1. AlGa4BP6 [P3m1]: r2SCAN meta-GGA cell volume (12 atoms) 226.8 Å³, volume per atom 18.90 Å³
2. Ta4CaC5 [R-3m]: GGA-PBEsol unit cell volume (hexagonal axes) 350.7 Å³, number of atoms in the cell 30
3. Pd2BaP4 [I4/mmm]: r2SCAN meta-GGA unit cell volume 279.3 Å³, number of formula units Z 2
4. CaSrBa2Se2S2 [P2/m]: PET-MAD-S 1.6 (machine-learned potential) cell volume 245.5 Å³, number of formula units Z 1
5. LuCuMgTe3 [R3m]: r2SCAN meta-GGA unit cell volume (hexagonal axes) 494.3 Å³, number of atoms in the cell 18
6. InSbSe2 [P4/mmm]: MACE-MPA-0 (machine-learned potential) cell volume V (Z = 1) 105.5 Å³, volume per atom 26.37 Å³
7. CsInRuH6 [P312]: GGA-PBEsol unit-cell volume 128.1 Å³, number of atoms in the cell 9, volume per atom 14.23 Å³
8. Hf5C4As [Immm]: GAM cell volume 275.7 Å³, number of formula units Z 2
9. zinc telluride: PBEsol+U conventional cell volume 219.0 Å³, number of formula units Z 4
10. Ga16Co3Sc4 [P4/mmm]: r2SCAN meta-GGA unit cell volume (23 atoms) 365.9 Å³
11. Y17Bi6ScO36 [P1]: r2SCANh cell volume V (60 atoms) 918.6 Å³, volume per atom 15.31 Å³
12. AlSrHO2 [Ima2]: r2SCANh unit-cell volume (20 atoms) 219.4 Å³, volume per atom 10.97 Å³
13. AlZr2 [I4/mcm]: MACE-MPA-0 (machine-learned potential) unit cell volume (12 atoms) 251.4 Å³
14. CdRb2SiSe4 [I-42m]: r2SCAN meta-GGA unit-cell volume (Z = 2) 472.5 Å³
15. Cd3MgBa2Ge4 [C222]: PET-MAD-S 1.6 (machine-learned potential) cell volume V (20 atoms) 497.3 Å³
16. Ba2KP5 [Cmc21]: r2SCAN+rVV10 cell volume 862.4 Å³, number of atoms in the cell 32, volume per atom 26.95 Å³
17. TiGe [F-43m]: GGA-PBE cell volume V (8 atoms) 199.6 Å³
18. Bi2CaS4 [Cmcm]: HSE06 hybrid DFT conventional cell volume (28 atoms) 703.3 Å³, volume per atom 25.12 Å³
19. Ir2Ca2P [C2/c]: r2SCAN meta-GGA unit cell volume 395.8 Å³, number of atoms in the cell 20
20. LaBa2SbO6 [Fm-3m]: r2SCAN meta-GGA conventional cell volume 651.2 Å³, number of formula units Z 4, volume per atom 16.28 Å³
21. AcHO2 [P21]: SevenNet-l3i5 (machine-learned potential) (remark: doubtful) unit cell volume 118.6 Å³, number of formula units Z 2, volume per atom 14.82 Å³
22. Ag2PdF6 [P-3m1]: r2SCAN+rVV10 unit-cell volume (Z = 1) 109.5 Å³
23. zinc blende SiGe: GGA-PBEsol unit cell volume 171.6 Å³, number of atoms in the cell 8
24. Mg2CaBa [C2/m]: TM conventional cell volume (8 atoms) 278.0 Å³, volume per atom 34.74 Å³
25. AlGa2NSb2 [Imm2]: GGA-PBE unit cell volume (12 atoms) 266.9 Å³
26. MgPd5AlGa [I4mm]: GGA-PBEsol cell volume V (Z = 2) 232.7 Å³
27. Al4GaN5 [Immm]: r2SCAN+D3(BJ)-ATM volume of the unit cell 168.2 Å³, number of formula units Z 2
28. GaPdPt2 [P4/mmm]: PET-OMat-S (machine-learned potential) unit-cell volume 60.89 Å³, number of formula units Z 1, volume per atom 15.22 Å³
29. mercurous fluoride [I4/mmm]: GGA-PBEsol cell volume V (8 atoms) 147.5 Å³
30. Zr3BaO6 [P4/mmm]: GGA-PBEsol cell volume V 139.1 Å³, number of formula units Z 1
31. Sn2Al4FeSc2 [I4/mmm]: SevenNet-l3i5 (machine-learned potential) volume of the conventional unit cell (18 atoms) 345.4 Å³, volume per atom 19.19 Å³
32. BiNbO4 [C2/c]: r2SCAN meta-GGA unit cell volume (24 atoms) 316.1 Å³